- La6AsS5 (C2/m): r2SCAN+rVV10 daylight through a 10 nm film 80 %, width of hyperbolic range 0.00 eV, mean interband ε2 from 800 to 2500 nm 2.3
- C₈H₈BrNO₂ (P2₁, #4): r2SCAN+rVV10 energy above hull 258 meV/atom, cohesive energy 4.86 eV/atom, density 1.89 g/cm³
- La₄AgO₇ (C2/m, #12): SevenNet-0 (machine-learned potential) shear modulus (Hill average) 37.52 GPa, Young's modulus (Hill average) 99.43 GPa, Poisson's ratio (Hill average) 0.325, longitudinal speed of sound in a polycrystal 4.661 km/s, transverse speed of sound in a polycrystal 2.373 km/s, elastic Debye temperature 313.5 K
- Pt₂Cu₃Au (P4/mmm, #123): r2SCAN mean Bader charge (Pt) -0.43 e, mean Bader charge (Cu) 0.39 e, mean Bader charge (Au) -0.30 e